DFT results

r2SCAN run on YRu₂P₂ in I4/mmm finished: E_hull = 0.0 meV atom⁻¹, cohesive energy = 5.83 eV per atom, electronic DOS g(E_F) = 0.38 per eV per atom, bare electronic specific heat coefficient γ = 4.45 mJ/(mol K²), ρ_calc = 7.54 g/cm3
r2SCAN run on ScZr2TaC4 in P2/m finished: E_hull = 29 meV atom⁻¹, cohesive energy = 7.62 eV per atom, electronic DOS g(E_F) = 0.14 per eV per atom, bare electronic specific heat coefficient γ = 2.56 mJ/(mol K²), ρ_calc = 7.68 g/cm3, ΔE_f with SOC = -0.886 eV per atom
r2SCAN run on AuSn4 with Ag on 2 of 4 Au sites and In on 2 of 16 Sn sites finished: excess volume relative to the pure elements = 0.08 %, formation energy (E_form) = -0.0266 eV/atom, energy above the convex hull of competing phases = 0.0477 eV/atom
PBEsol+DMFT run on Sc₆Ru₄FeCo in P4/mmm, +1% uniaxial strain along [100] finished: electronic specific heat coefficient C_el/T = 56.70 mJ/(mol K²)